formula  theory  remark  result
WTe₂/MoSi₂N₄ vdW heterojunction  HSE06 with r²SCAN's spin-orbit shift  -  calculated energy gap of the bottom layer 2.40 eV; calculated energy gap of the top layer 1.14 eV
InSe/GaS vdW heterojunction  HSE06 with r²SCAN's spin-orbit shift  -  calculated energy gap of the bottom layer 3.30 eV; calculated energy gap of the top layer 2.39 eV
MoSeS/HfSeS vdW heterojunction  HSE06 with r²SCAN's spin-orbit shift  -  calculated energy gap of the bottom layer 1.411 eV; calculated energy gap of the top layer 1.938 eV
GaS/Mo₀.₅W₀.₅Te₂ vdW heterojunction  HSE06 with r²SCAN's spin-orbit shift  -  calculated energy gap of the bottom layer 1.29 eV; calculated energy gap of the top layer 3.30 eV
Mo0.5W0.5S2 on WSe2  HSE06 with r²SCAN's spin-orbit shift  -  calculated energy gap of the bottom layer 1.720 eV; calculated energy gap of the top layer 2.051 eV
PtTe2 on WSTe  HSE06 with r²SCAN's spin-orbit shift  -  calculated energy gap of the bottom layer 1.65 eV; calculated energy gap of the top layer 0.646 eV
WTe2 on PtTe2  HSE06 with r²SCAN's spin-orbit shift  -  calculated energy gap of the bottom layer 0.646 eV; calculated energy gap of the top layer 1.14 eV
ZrSe₂/MoSeTe vdW heterojunction  HSE06 with r²SCAN's spin-orbit shift  unreliable, as it has next to no gap  calculated energy gap of the bottom layer 1.59 eV; calculated energy gap of the top layer 1.08 eV
ZrSSe/MoSSe vdW heterojunction  HSE06 with r²SCAN's spin-orbit shift  -  calculated energy gap of the bottom layer 1.938 eV; calculated energy gap of the top layer 1.376 eV
Bi2Te2Se on GeI2  HSE06 with r²SCAN's spin-orbit shift  -  calculated energy gap of the bottom layer 2.66 eV
HfSe₃/InSe vdW heterojunction  HSE06 with r²SCAN's spin-orbit shift  -  calculated energy gap of the bottom layer 2.39 eV; calculated energy gap of the top layer 1.05 eV
In2Se3-oct/Cu₂WS₄ vdW heterojunction  HSE06 with r²SCAN's spin-orbit shift  -  calculated energy gap of the bottom layer 2.485 eV; calculated energy gap of the top layer 1.504 eV
CaI₂/Sb₂Te₃ vdW heterojunction  HSE06 with r²SCAN's spin-orbit shift  -  calculated energy gap of the bottom layer 0.718 eV; calculated energy gap of the top layer 4.65 eV
PtSTe on PtTeSe  HSE06 with r²SCAN's spin-orbit shift  -  calculated energy gap of the bottom layer 1.131 eV; calculated energy gap of the top layer 1.230 eV
HfS₂/Mo₀.₅W₀.₅Se₂ vdW heterojunction  HSE06 with r²SCAN's spin-orbit shift  -  calculated energy gap of the bottom layer 1.76 eV; calculated energy gap of the top layer 2.01 eV
MoO₃/SiH vdW heterojunction  HSE06 with r²SCAN's spin-orbit shift  unreliable, as it has next to no gap  calculated energy gap of the bottom layer 2.91 eV; calculated energy gap of the top layer 3.04 eV
InSe/SnS₂ vdW heterojunction  HSE06 with r²SCAN's spin-orbit shift  -  calculated energy gap of the bottom layer 2.457 eV; calculated energy gap of the top layer 2.388 eV
ZrS₂/WS₂ vdW heterojunction  HSE06 with r²SCAN's spin-orbit shift  -  calculated energy gap of the bottom layer 2.04 eV; calculated energy gap of the top layer 1.98 eV
GaS/BiI₃ vdW heterojunction  HSE06 with r²SCAN's spin-orbit shift  -  calculated energy gap of the bottom layer 2.16 eV; calculated energy gap of the top layer 3.30 eV